r2SCAN predicts that InTiRh2 [I4/mmm, No. 139] has an enthalpy of formation of -0.77 eV per atom.
r2SCAN gives Al2Au4Co2Si [I4/mmm, No. 139] an enthalpy of formation of -0.29 eV per atom.
MACE-MPA-0 (machine-learned potential) gives ordered Mg0.5Cd0.5Pt [I4/mmm, No. 139] an enthalpy of formation of -0.60 eV per atom.
HSE06 predicts that Cu2HfSc2 [P-3m1, No. 164] has an enthalpy of formation of 0.02 eV per atom.
PET-OMat-S (machine-learned potential) predicts that Ni6Hf2B [Fm-3m, No. 225] has an enthalpy of formation of -0.44 eV per atom.
r2SCAN gives GaCo3Fe2 [P-62m, No. 189] an enthalpy of formation of -0.01 eV per atom.
r2SCAN gives Zn3Au2Ca [P6/mmm, No. 191] an enthalpy of formation of -0.45 eV per atom.
PBEsol gives Zn4ScEu [Pmmm, No. 47] an enthalpy of formation of -0.31 eV per atom.
SevenNet-0 (machine-learned potential) predicts that monoclinic NbInO4 has an enthalpy of formation of -2.21 eV per atom.
LDA gives YLaSbSe [P2/m, No. 10] an enthalpy of formation of -1.59 eV per atom.
r2SCAN gives PdRh2Mo [Pmmn, No. 59] an enthalpy of formation of -0.17 eV per atom.
SevenNet-0 (machine-learned potential) gives Mg4CdZnTi2 [P4/mmm, No. 123] (periodic 1/1 multilayer) (remark: not the ground state) an enthalpy of formation of 0.07 eV per atom.
r2SCAN gives FeBiO3 [Cc, No. 9] an enthalpy of formation of -1.39 eV per atom.
r2SCAN predicts that V2B3 [Cmcm, No. 63] (without spin polarization) has an enthalpy of formation of -0.85 eV per atom. In experiments on V2B3 (Cmcm), the formation enthalpy is -345.18 kJ/mol, or -0.71551 eV/atom (298 K).
r²SCAN+rVV10 predicts that AuCa2Sb [Fm-3m, No. 225] has an enthalpy of formation of -1.01 eV per atom.
r2SCAN gives SnPt6Ni [P4/mmm, No. 123] an enthalpy of formation of -0.20 eV per atom.
r2SCAN predicts that Ga3TiZr5 [P6_3/mcm, No. 193] has an enthalpy of formation of -0.48 eV per atom.
r²SCAN+U predicts that a random alloy of Ti0.5Al1.5O3 [P-1] has an enthalpy of formation of -3.29 eV per atom.
r²SCAN+rVV10 gives Cu10Sn3 [P63/m] an enthalpy of formation of 0.01 eV per atom.
BLYP gives InZnCuBa [R3m, No. 160] an enthalpy of formation of -0.27 eV per atom.
r2SCAN predicts that BiMgCsBr6 [P312, No. 149] has an enthalpy of formation of -1.54 eV per atom.
r2SCAN predicts that GaZnCuNi [F-43m, No. 216] has an enthalpy of formation of -0.21 eV per atom.
PET-OMat-S (machine-learned potential) gives AgBi4LaS8 [R3m, No. 160] an enthalpy of formation of -0.62 eV per atom.
r²SCAN+rVV10 predicts that Ba8CuN2 [C2/m] has an enthalpy of formation of -0.29 eV per atom.
r2SCAN predicts that NbMg2N3 [P-3m1, No. 164] has an enthalpy of formation of -1.02 eV per atom.
r²SCAN+rVV10 predicts that Pu2YI6 [C2/m, No. 12] has an enthalpy of formation of -1.40 eV per atom.
MS0 predicts that Sc6Mg2CO [Fm-3m, No. 225] has an enthalpy of formation of -0.85 eV per atom.
r²SCAN+rVV10 predicts that ordered In0.75Al0.25Sb [I-42m, No. 121] has an enthalpy of formation of -0.21 eV per atom.
PBEsol gives DyLiRbCsBr6 [Pmmm, No. 47] an enthalpy of formation of -1.89 eV per atom.
r2SCAN gives AlRe2Li [F-43m, No. 216] an enthalpy of formation of -0.22 eV per atom.
r2SCAN gives Ti2TlO2 [I4/mmm, No. 139] an enthalpy of formation of -1.94 eV per atom.
HSE06 gives AuB [P-3m1, No. 164] (remark: doubtful: it includes the strain energy of another functional's geometry) an enthalpy of formation of 0.54 eV per atom.